Sr16AlGe7O32 (P1, no. 1) by r2SCANh => formation energy -2.77 eV/atom
Mo4ZnSnB4 (I-42m) by r²SCAN => net magnetic moment 0.00 μB/atom
Y4MgAg5 (P4/mmm) by r²SCAN => formation energy -0.28 eV/atom
ZnMoF5 (P2_1/c, no. 14) by r2SCAN+U => shear modulus 19.3 GPa, Young's modulus 42.9 GPa, Poisson ratio 0.11, density 4.46 g/cm³, hydrostatic bulk modulus 13.9 GPa, universal anisotropy index 2.9